Simulation summary

## cubic Ag2O (Pn-3m), (111) surface, 10.9 Å film
SevenNet-l3i5 (machine-learned potential) results
surface energy σ: 0.4 J/m²

## InGaN2(10-10) surface (R-3m, #166), film 5.5 angstroms in thickness
DFT-LDA results
remark: doubtful: it includes the strain energy of another functional's geometry
surface energy σ: 1.4 J/m²

## Zr4CAs4(100) surface (I4/mmm, #139), film 7.0 angstroms in thickness
DFT (PBEsol) results
surface energy σ: 0.8 J/m²

## tr3-CaSi2(11-20) surface, film 5.7 angstroms in thickness
vdW-DF results
surface energy σ: 1.1 J/m²

## TmPt2Si2 (I4/mmm), (112) surface
r2SCAN meta-GGA results
surface energy σ: 1.4 J/m²

## Cs2PdCl4 (I4/mmm), (112) surface
r2SCAN+rVV10 results
surface energy σ: 0.2 J/m²

## MgZn2O3(11-20) surface (P3m1, #156), film 6.4 angstroms in thickness
PET-OMAD-S (machine-learned potential) results
surface energy σ: 1.2 J/m²

## Ba2MgGe2(010) surface (Cmcm, #63)
r2SCAN meta-GGA results
surface energy σ: 0.3 J/m²